DFT results

We ran the RPA on the spins' coupling (on r2SCAN+U's orbitals) on Fe22Ni7O40 (space group P-1) and found that its FM stabilisation energy in the random-phase approximation (RPA) is -225 meV per magnetic atom. When LaCo2SnSi (space group I4mm) (on the lattice of LaCo2SiGe) is calculated with PET-OMat-S (machine-learned potential), the min. optical phonon freq. at Γ (imag. as negative) is 145.2 1/cm. When NiHgSrF6 (space group P-31c) is calculated with r2SCAN+U, the nearest-neighbour bond length d(Ni–F) is 2.01 Å, the nearest-neighbour bond length d(Hg–F) is 2.30 Å and the nearest-neighbour bond length d(Sr–F) is 2.44 Å. We ran DFT-LDA on NbK3Se4 (space group I-43m) and found that its computed direct gap Eg,dir is 1.577 eV. We ran r2SCAN meta-GGA on GaMg2Ge (space group P2_1/m) and found that its worst-axis resistivity scaling figure of merit ρ0 × λ is 30.2 ×10⁻¹⁶ Ω m². We ran r2SCAN meta-GGA on Ag2SrSi2 (space group I4/mmm) and found that its perceptual lightness L* is 67, its a* coordinate in CIELAB color space is -5, its CIE b* is -4 and its colour coordinate C* (CIELAB) is 6. When WTa12 (space group R-3m) is calculated with r2SCAN meta-GGA, the density of electronic states at εF is 0.57 per eV per atom. When double perovskite UCoSr2O6 (temp. 300 K) is calculated with r2SCAN+U, the median MFP of heat-carrying phonons is 21 nm, the median phonon group velocity (heat-carrying modes) is 2.6 km/s and the median phonon scattering time for heat-carrying modes is 7.5 ps. When cristobalite-like GeSe2 (space group I-42d) is calculated with DFT (PBEsol) (remark: without LO-TO splitting), the top zone-centre optical mode is 290 1/cm. When Pt14NbTi (space group P4/mmm) is calculated with r2SCAN meta-GGA, the unscreened Drude plasma energy is 4.61 eV, the smallest principal Drude plasma energy ħω_p is 3.71 eV, the LSPR quality factor −ε′/ε″ (λ = 633 nm) is 0.41, the absorptance averaged over the solar spectrum in the opaque limit is 30 %, the visible light transmittance of a 10 nm film is 12 % and the width of the hyperbolic frequency range is 0.00 eV. When MnFr2Cl6 (space group Fm-3m) is calculated with HSE06 hybrid DFT, the max abs(m) in Mn atomic spheres is 3.19 Bohr magnetons. When Mg3ZnO4 (space group P4/mmm) is calculated with r2SCAN meta-GGA, the me* (∥ ab) is 0.34 mₑ and the c-axis electron effective mass is 0.38 mₑ. When Hf4AlN2 (space group Cmcm) is calculated with r2SCAN meta-GGA, the bulk modulus B is 185 GPa. When Al2Ge3N4 (space group P21/m) is calculated with r2SCAN meta-GGA, the magnetic moment is 0.00 Bohr magnetons per atom. When SnUK2Se4 (space group P2/m) is calculated with r2SCAN+rVV10 shifted to the HSE06 gap, the static refractive index n(0) is 2.55, the high-frequency dielectric constant is 6.48, the real refractive index (589 nm) is 2.98, the zero-frequency electronic birefringence Δn(0) is 0.369, the birefringence at 589 nm is 0.726 and the direct absorption edge (α = 1 μm⁻¹) is 2.01 eV. When Mg5Zn2O7 (space group I4/mmm) (at 2.5 GPa) is calculated with r2SCAN meta-GGA, the unit-cell parameter a is 2.972 Å, the c lattice constant is 29.38 Å, the calculated density is 4.660 g/cm3, the average nearest-neighbour interatomic distance is 2.089 Å, the shortest bond length from Zn to its first coordination sphere is 2.102 Å and the distance from zinc to the furthest atom in its first coordination sphere is 2.124 Å. We ran r2SCAN meta-GGA on Zn2Ag5Cu (space group Amm2) and found that its perceptual lightness L* is 96, its a* coordinate in CIELAB color space is -3, its CIE b* is 14 and its colour coordinate C* (CIELAB) is 14. When BaGe3(0001) surface (space group P6_3/mmc) (terminated by BaGe3 over BaGe3) is calculated with r2SCAN meta-GGA, the outward relaxation of surface Ba atoms relative to the slab center is -0.32 Å and the outward relaxation of surface Ge atoms relative to the slab center is -0.24 Å. When Sc2Hf2Ag (space group I4/mmm) is calculated with r2SCAN meta-GGA (remark: metallic, and in good metals electrons carry most of the heat), the ratio of bulk modulus to shear modulus is 1.82, the longitudinal wave velocity is 4.12 km/s, the shear wave velocity is 2.32 km/s, the Debye velocity is 2.58 km/s, the characteristic Debye temperature Θ is 275 K and the minimal lattice thermal conductivity (k_min) is 0.62 W m⁻¹ K⁻¹. When NbCrMo2N4 (space group P-3m1) is calculated with DFT (PBEsol), the bulk modulus B is 363 GPa. When MnZrGe (space group P-62m) (up-up-down spin configuration) is calculated with AM05, the magnetic moment is 0.23 Bohr magnetons per atom. We ran r2SCAN meta-GGA on Rh4Fe3Si (space group I4/mmm) and found that its site-resolved magnetic moment (Rh) is 0.70 Bohr magnetons and its site-resolved magnetic moment (Si) is -0.03 Bohr magnetons. We ran r2SCAN+U on WIn2O4 (space group P-3m1) and found that its conduction-band effective mass is 1.70 mₑ. We ran r2SCAN+U shifted to the HSE06 gap on Mn3Cr4CmO12 (space group Im-3) and found that its static refractive index n(0) is 2.30, its high-frequency dielectric constant is 5.29, its real refractive index (589 nm) is 2.39, its Abbe number Vd is 18, its direct absorption edge (α = 1 μm⁻¹) is 3.31 eV and its computed absorption onset energy minus bandgap is 0.17 eV. We ran r2SCAN+rVV10 on GaYCl4 (space group C2/c) and found that its conduction-band effective mass is 1.50 mₑ. We ran r2SCAN meta-GGA on InBO2 (space group P4_1) and found that its valence-band separation Ev1 − Ev2 is 0.35 eV. We ran SevenNet-l3i5 (machine-learned potential) on Ru_Ir in Ir3V (space group Pm-3m) (substitution level 1/24) and found that its energy of substitution is 0.32 eV. We ran r2SCAN meta-GGA on Ga2Ag2GeO6 (space group C2/m) and found that its electric field gradient Vzz at Ag is -18.2 ×10²¹ V/m², its asymmetry parameter of the electric field gradient at Ag is 0.03, its electric field gradient Vzz at Ga is 4.14 ×10²¹ V/m², its asymmetry parameter of the electric field gradient at Ga is 0.31, its abs(CQ) for Ga is 17.1 MHz and its maximum gallium nuclear quadrupole resonance (NQR) frequency is 8.69 MHz. When PdSbO4 (space group I41md) is calculated with r2SCAN meta-GGA, the elastic stiffness C11 is 375 GPa, the elastic stiffness C12 is 15.3 GPa, the elastic stiffness C13 is 158 GPa, the elastic stiffness C33 is 390 GPa and the elastic stiffness C44 is 66.7 GPa. When C12H12CuN12 (space group C2/c) is calculated with r2SCAN+rVV10 shifted to the HSE06 gap, the refractive index for 589 nm light polarised parallel to the b-axis is 1.68, the real part of the refractive index at 589 nm with the electric field 21° off the a axis is 1.79 and the RI at 589 nm (26° from the c axis) is 2.25. When Tb2CuS2O12H4 (space group P2_1/c) is calculated with r2SCAN+U (remark: 4f levels left out), the E_hull is 0.0 meV/atom, the calculated density is 4.80 g/cm3 and the net magnetic moment excluding 4f moments is 0.00 μB per formula unit. We ran r2SCAN with HSE06 band edges on an Er3Si5/AlGaSb2(001) Schottky junction (remark: this method failed a lab check: a barrier's change between two contacts on one III–V crystal; this method failed a lab check: a barrier's change between two nitrides or other such compounds on Si or Ge; 4f levels left out) and found that its electron Schottky barrier is 0.368 eV and its hole Schottky barrier is 0.480 eV.